Computed values

Calculations on D019 MoCo3 [#194] with DFT-LDA yield a magnetic moment of 0.28 μB per formula unit.

Calculations on AgMg15Si16O48 [Cmm2] with HSEsol (remark: the magnetic order is undecided) yield a magnetic moment per formula unit of 1.00 μB.

Calculations on La2Ti3O9 [#123] with r²SCAN+U yield a total magnetic moment of 0.00 μB/formula unit.

Calculations on La2PtN2 [#139] with r2SCAN meta-GGA yield a total spin moment of 0.00 μB per formula unit.